SrLa7Cr4Ru4O24 (Pm) | r²SCAN | density 7.06 g/cm^3 | energy above the convex hull of competing phases 19 meV atom⁻¹ | cohesive energy Ec 6.16 eV per atom | Fermi-level density of states 0.14 per eV per atom
NaLiTcBr6 (P-31c) | r2SCAN+rVV10 | paramagnetic Curie temperature θp -44 K